monoclinic CuLaLi2As2 (C2/m) by DFT (PBE) => unit cell volume 456.0 Å³, number of formula units Z 4, volume per atom 19.00 Å³
orthorhombic PtNiS2 (Pmmm) by r2SCAN+rVV10 => unit cell volume (Z = 1) 67.64 Å³, volume per atom 16.91 Å³
AlBN2 (P-6m2) by DFT-LDA => unit cell volume 41.29 Å³, number of formula units Z 1
monoclinic C18H10Cl2Bi2 (P21/c) by rVV10 => unit cell volume (64 atoms) 856.8 Å³
orthorhombic Mg2Na4SeS3 (Fmm2) by DFT (PBEsol) => unit cell volume 1012 Å³, number of formula units Z 4
tetragonal Sn2Rh (I4/mcm) by r2SCAN+D3 => unit cell volume (12 atoms) 232.7 Å³
rhombohedral ordered K0.5Na0.5Cl (R-3m) by r2SCAN+rVV10 => unit cell volume (hexagonal axes) 308.3 Å³, number of atoms in the cell 12, volume per atom 25.69 Å³
InGa3Al2P6 (Cm) by DFT (PBE) => unit cell volume (Z = 2) 521.3 Å³
KRuO3 (Pm-3m) by DFT (PBEsol) => unit cell volume (Z = 1) 57.40 Å³
tetragonal TlCs3Br4 (I41/amd) by r2SCAN+rVV10 => unit cell volume 1171 Å³, number of atoms in the cell 32
La2Pd2Zn15 (R-3m) by r2SCAN meta-GGA => unit cell volume (hexagonal axes) 931.4 Å³, number of atoms in the cell 57
tetragonal CuBa2Si2O7 (P-421m) by r2SCAN+D4 => unit cell volume (Z = 2) 363.6 Å³
tetragonal CuPb2N2 (I4/mmm) by MACE-MPA-0 (machine-learned potential) => unit cell volume 171.6 Å³, number of atoms in the cell 10
hexagonal Rh9Ti3Y3Si2 (P-62m) by r2SCAN meta-GGA => unit cell volume 274.9 Å³, number of atoms in the cell 17
triclinic Ga6N2SbAs3 (P1) by PET-OMAD-S (machine-learned potential) => unit cell volume (Z = 1) 227.5 Å³
La3ZnSi3 (Imm2) by r2SCAN meta-GGA => unit cell volume (14 atoms) 343.4 Å³
tetragonal CuPt6Pd (P4/mmm) by r2SCAN meta-GGA => unit cell volume (8 atoms) 118.3 Å³
orthorhombic AlTlO3 (Pnma) by r2SCAN+rVV10 => unit cell volume 205.0 Å³, number of formula units Z 4, volume per atom 10.25 Å³
tetragonal As2O2Se (I4/mmm) by vdW-DF-cx => unit cell volume 147.2 Å³, number of atoms in the cell 10, volume per atom 14.72 Å³
monoclinic MgNa4TeO6 (C2) by r2SCAN meta-GGA => unit cell volume 274.1 Å³, number of atoms in the cell 24, volume per atom 11.42 Å³
Pb3SnSe2S2 (C2/m) by DFT-LDA => unit cell volume 413.0 Å³, number of atoms in the cell 16
tetragonal PdUSb2 (P4/nmm) by PET-OMat-S (machine-learned potential) (remark: not the ground state) => unit cell volume 183.8 Å³, number of formula units Z 2
tetragonal CaBaAsF (P4/nmm) by BEEF-vdW => unit cell volume (Z = 2) 223.1 Å³
MoIr3 (P63/mmc) by PET-OMAD-S (machine-learned potential) => unit cell volume (8 atoms) 113.7 Å³, volume per atom 14.21 Å³
monoclinic Mo4Y2O15 (P21/c) by LAK => unit cell volume (Z = 2) 678.3 Å³, volume per atom 16.15 Å³
trigonal CrTi3Se8 (P-3m1) by rev-vdW-DF2 => unit cell volume 253.0 Å³, number of formula units Z 1
tetragonal MgGeSi2N4 (I-4) by DFT (PBE) => unit cell volume 186.2 Å³, number of atoms in the cell 16
LaY5Sb3As3 (Cm) by r2SCAN meta-GGA => unit cell volume 675.8 Å³, number of atoms in the cell 24
Zr2S3Se (P3m1) by GFN1-xTB (tight binding) (remark: doubtful: it relaxed to a cell whose proportions differ from the given one's by over 8%) => unit cell volume 130.6 Å³, number of formula units Z 1, volume per atom 21.76 Å³
Cu2Ga2SeSTe2 (C2) by DFT-LDA => unit cell volume 364.9 Å³, number of formula units Z 2
orthorhombic GaInBAs3 (Imm2) by DFT (PBEsol) => unit cell volume 252.1 Å³, number of atoms in the cell 12, volume per atom 21.01 Å³
tetragonal GaPdLaGe2 (I-4m2) by r2SCAN meta-GGA => unit cell volume (Z = 2) 199.1 Å³